formula, space group, theory, remark, result
orthorhombic SbIF2, No. 31, r²SCAN+rVV10, -, cell volume (Z = 2) 213.0 Å³; volume per atom 26.62 Å³
orthorhombic Sn4SSe2Te, No. 25, r2SCAN, -, cell volume 227.7 Å³; number of atoms in the cell 8
tetragonal Ca2Rh5SiB2, No. 127, r2SCAN, -, unit cell volume (Z = 2) 268.6 Å³
monoclinic calcium arsenate, No. 15, r2SCAN, -, unit cell volume (Z = 4) 651.0 Å³
monoclinic BaFeInO4 (barium iron indium oxide), No. 4, r²SCAN+U, -, volume of the unit cell (42 atoms) 562.4 Å³
Cs3LiAg2TeS2, P21/m, HSE06+D3, -, cell volume (18 atoms) 495.9 Å³; volume per atom 27.55 Å³
B2 NbRu, Pm-3m, PBEsol, -, conventional cell volume (Z = 1) 30.88 Å³; volume per atom 15.44 Å³
orthorhombic Pb3SnS4 (lead tin sulfide), No. 65, LDA, -, cell volume 385.5 Å³; number of formula units Z 2; volume per atom 24.09 Å³
rhombohedral NaIrSe2 (sodium iridium selenide), No. 166, PBEsol, -, "unit cell volume (hexagonal axes, Z = 3) 243.4 Å³"
rhombohedral HgGa2Se2 (mercury gallium selenide), No. 166, HSE06, doubtful: it relaxed to a cell whose proportions differ from the given one's by over 8%, "unit cell volume (hexagonal axes, 15 atoms) 445.2 Å³; volume per atom 29.68 Å³"
hcp Cd, P63/mmc, r2SCAN, -, unit cell volume 44.04 Å³; number of atoms in the cell 2
Pb2ZrHfO6, Pmm2, LAK, -, unit cell volume 147.6 Å³; number of atoms in the cell 10; volume per atom 14.76 Å³
rhombohedral Hf2ON2H2, No. 166, r²SCAN+D4, -, "volume of the conventional unit cell (hexagonal axes, Z = 3) 214.6 Å³; volume per atom 10.22 Å³"
Sc2Si3Ge, R-3m, HISS, -, unit cell volume (hexagonal axes) 298.8 Å³; number of formula units Z 3
HfVO4, P4/mmm, PBEsol, -, unit cell volume 57.87 Å³; number of atoms in the cell 6; volume per atom 9.645 Å³
cubic thallium chloride, No. 216, PET-OMAD-S (machine-learned potential), -, unit cell volume 343.1 Å³; number of formula units Z 4